First-principles data

yttrium hexaboride (YB6) (Pm-3m) / PBEsol / unit cell volume 67.77 Å³ / number of formula units Z 1